r2SCAN meta-GGA run on cubic InNb6Sb (space group Pm-3), (2 1 1)-oriented surface finished: work function φ = 3.94 eV
r2SCAN meta-GGA run on orthorhombic diruthenium trisilicide, (1 1 0)-oriented surface, Si-terminated, with Si and Si beneath finished: work function φ = 4.78 eV
r2SCAN meta-GGA run on monoclinic Cr2Hf2C3 (space group C2/m), (0 0 1)-oriented surface, Cr-terminated, with C beneath finished: work function φ = 3.91 eV
HSE06 hybrid DFT run on orthorhombic Zn2AuPd6 (space group Fmmm), (0 1 0)-oriented surface, 10.9-Å-thick slab finished: work function φ = 4.87 eV
TM run on AuPd2Ca3, (110)-oriented film, roughly 7 angstroms thick finished: work function φ = 3.21 eV
r2SCAN+rVV10 run on hexagonal SnZnLa (space group P6_3/mmc), (10-14)-oriented surface finished: work function φ = 3.75 eV
r2SCAN meta-GGA run on cubic AlNi2O4 (space group Fd-3m), (1 0 0)-oriented surface, terminated by half a layer of Al, with Ni2O4 beneath finished: work function φ = 5.59 eV
r2SCAN meta-GGA run on tetragonal Ni2SrAs2 (space group I4/mmm), (0 0 1)-oriented surface, As-terminated, with 2 Ni beneath finished: work function φ = 4.79 eV
r2SCAN meta-GGA run on cubic Ag2Na (space group Fd-3m), (1 1 0)-oriented surface, NaAg-terminated, with Ag beneath finished: work function φ = 2.99 eV
r2SCAN meta-GGA run on SrCa2LaAu4 (space group R-3m), (10-11) surface, ending in Au over Ca, Au and La finished: work function φ = 3.35 eV
r2SCAN meta-GGA run on GdAuIn (space group P-62m), (10-10) surface, ending in Gd over Au finished: work function φ = 3.42 eV
r2SCAN+rVV10 run on tetragonal Cu2EuKTe4 (space group P4mm), (1 0 0)-oriented surface, EuCuTe2-terminated, with KCuTe2 beneath finished: work function φ = 4.60 eV
DFT (PBEsol) run on tetragonal AlCr (space group P4/nmm), (1 1 0)-oriented surface, 12.6-Å-thick slab finished: work function φ = 4.68 eV
HSE06 hybrid DFT run on tetragonal La4SrTe5 (space group I4/mmm), (1 0 0)-oriented surface, 9.1-Å-thick slab finished: work function φ = 2.68 eV
r2SCAN meta-GGA run on monoclinic Al2Sr3Ge4 (space group C2/m), (2 0 -1)-oriented surface, Sr-terminated, with Ge beneath finished: work function φ = 3.00 eV
r2SCAN meta-GGA run on orthorhombic Ga2Os (space group Fddd), (1 1 1)-oriented surface finished: work function φ = 4.56 eV
r2SCAN+rVV10 run on hexagonal MoZnN2 (space group P6_3mc), (10-10)-oriented surface finished: work function φ = 4.92 eV
r2SCAN meta-GGA run on D03 Co3Fe, (1 1 0)-oriented surface finished: work function φ = 4.84 eV
r2SCAN+rVV10 run on tetragonal Zr3Ge (space group P4_2/n), (2 1 1)-oriented surface finished: work function φ = 4.07 eV
DFT-LDA run on monoclinic TiY5N6 (space group C2/m), (0 1 0)-oriented surface, 15.1-Å-thick slab finished: work function φ = 2.64 eV
r2SCAN meta-GGA run on tetragonal Os2PrSi2 (space group I4/mmm), (0 0 1)-oriented surface finished: work function φ = 2.13 eV
r2SCAN+SOC run on rhombohedral Sn5Pt2 (space group R-3m), (10-11)-oriented surface, 11.7-Å-thick slab finished: work function φ = 4.31 eV
DFT (PBEsol) run on HfTi2Al2, (100) film, about 7 Å thick (on the ordered crystal's own axes) finished: work function φ = 3.95 eV
r2SCAN meta-GGA run on Ca5MgZn2 (space group I4/mcm), (110) surface, ending in Zn over Ca4Zn2 finished: work function φ = 3.31 eV
DFT (PBEsol) run on hexagonal IrTaB2 (space group P-6m2), (11-21)-oriented surface finished: work function φ = 4.33 eV
MS-PBEl run on cubic PdPtSc2 (space group Fm-3m), (1 1 0)-oriented surface, 11.5-Å-thick slab finished: work function φ = 3.49 eV
r2SCAN meta-GGA run on NaBa4Sb3O12 (space group Im-3m), (310) surface, ending in 2 O (out of 3 O) over Ba2Sb2O2 finished: work function φ = 5.05 eV
r2SCAN meta-GGA run on orthorhombic Au2Sr (space group Imma), (0 0 1)-oriented surface, Sr-terminated, with 2 Au beneath finished: work function φ = 2.34 eV
r2SCAN meta-GGA run on rhombohedral Co2Fe2Ge (space group R-3m), (10-11)-oriented surface, terminated by half a layer of Ge, with Fe beneath finished: work function φ = 4.47 eV
r2SCAN+rVV10 run on trigonal In2Bi2Te5 (space group P-3m1), (10-11)-oriented surface, terminated by half a layer of Te, with Te and Te beneath finished: work function φ = 4.72 eV
HSE06 hybrid DFT run on D019 PtCo3, (0001)-oriented surface, 6.1-Å-thick slab finished: work function φ = 4.65 eV
r2SCAN meta-GGA run on K4Au7Ge2 (space group R-3m), (0001) surface finished: work function φ = 2.81 eV